Calculated properties

Within r²SCAN, the (0001) face of CsNdO₂ (cesium neodymium oxide) (space group P6₃/mmc) (outermost layer half a plane of Cs, subsurface O, from the bulk band edges) (remark: 4f levels left out) is found to have a surface electron affinity of -1.18 eV.

Within r²SCAN, the (10-11) face of Sr₆GaN₅ (strontium gallium nitride) (space group P6₃/mcm) (outermost layer half a plane of GaN, subsurface Sr, from the bulk band edges) is found to have a surface electron affinity of 2.05 eV.

Within r²SCAN, the (11-20) face of Ba₃Cr₂S₆ (barium chromium sulfide) (space group R-3c) (outermost layer 2 Ba, subsurface 2 S, from the bulk band edges) is found to have a surface electron affinity of 2.09 eV.

Within GGA-PBEsol, the (110) face of sodium peroxide (space group Cmce) (10.7 Å thick) is found to have a surface electron affinity of 1.25 eV.

The (100) face of CuNiV₄O₁₂ (copper nickel vanadium oxide) (space group C2) (outermost layer 4 O, subsurface 2 V and O, from the bulk band edges) was studied in r2SCAN+U, where its surface electron affinity equals 7.21 eV.

The (001) face of Ge₇Si₂₅ (space group P1) (outermost layer Ge₂Si₂, subsurface GeSi₃, Ge₂Si₂ and 4 Si, from the bulk band edges) was studied in r²SCAN, where its surface electron affinity equals 4.15 eV.

Within TASK, the (110) face of silver metaborate (space group I-42d) (14.8 Å thick) is found to have a surface electron affinity of 3.14 eV.

The (011) face of copper arsenate (space group P-1) (outermost layer Cu, subsurface O, from the bulk band edges) was studied in r²SCAN, where its surface electron affinity equals 5.46 eV.

The (210) face of ordered Mg₀.₇₅Hg₀.₂₅Te (space group P-43m) (outermost layer half a plane of Mg, subsurface half a plane of Te, Mg (out of MgHg) and 2 Te, from the bulk band edges) was studied in r2SCAN+rVV10, where its surface electron affinity equals 4.62 eV.

The (10-1) face of Sr₂SiS₄ (space group P2₁/m) (outermost layer Sr, subsurface S, from the bulk band edges) was studied in HSE06, where its surface electron affinity equals 1.09 eV.

Within HSE06, the (010) face of Sc₇V₉O₂₄ (scandium vanadium oxide) (space group P1) (outermost layer Sc, subsurface V₂O₅, from the bulk band edges) is found to have a surface electron affinity of 1.98 eV.

A two-dimensional (2D) nanosheet of plutonium triiodide was studied in PBEsol+U, where its electron affinity equals 4.15 eV.

The (100) face of ordered InAs₀.₅P₀.₅ (space group P-4m2) (outermost layer InP, subsurface InAs, from the bulk band edges) was studied in HSE06, where its surface electron affinity equals 4.48 eV.

Within r²SCAN, the (110) face of Ag₂Ga₂Se₃S (space group C2) (outermost layer Se, subsurface Ga and Se, from the bulk band edges) is found to have a surface electron affinity of 4.73 eV.

Within HSE06, the (0001) surface of WMoSe4 (space group P-6m2) (ending in Se over W, from the bulk band edges) is found to have a surface electron affinity of 3.84 eV.

The (001) face of Sr₂CoSbO₆ (space group C2/m) (outermost layer half a plane of Co, subsurface O, from the bulk band edges) was studied in r2SCAN+U, where its surface electron affinity equals 3.57 eV.

Within HSEsol, the (100) face of Pb₃Sn₂SSe₄ (space group I4/mmm) (4.2 Å thick) is found to have a surface electron affinity of 3.26 eV.

Within HISS, the (001) face of SrHN (space group Cmcm) (13.6 Å thick) is found to have a surface electron affinity of 0.96 eV.

The (11-1) face of CuInSeS (space group Cc) (outermost layer Se, subsurface In, from the bulk band edges) was studied in r²SCAN, where its surface electron affinity equals 4.88 eV.

The (100) face of In₂TiO₃ (indium titanium oxide) (space group Pnma) (outermost layer O, subsurface O and In, from the bulk band edges) was studied in HSE06, where its surface electron affinity equals 3.43 eV.

A two-dimensional (2D) nanosheet of InGaSSe (in-plane strain: +1.5%, biaxial) was studied in WC, where its electron affinity equals 3.73 eV.

A two-dimensional (2D) nanosheet of SnHgSe₂ (tin mercury selenide) (space group R3m) (1L) was studied in LDA (remark: doubtful), where its surface electron affinity equals 4.69 eV.

The (10-11) face of MgNi₄O₈ (magnesium nickel oxide) (space group R-3m) (outermost layer O, subsurface O and MgNi₂, from the bulk band edges) was studied in HSE06, where its surface electron affinity equals 5.26 eV.

The (100) face of GaAl₂As₃ (gallium aluminum arsenide) (space group Pmn2₁) (4.0 Å thick) was studied in GGA-PBEsol, where its surface electron affinity equals 3.79 eV.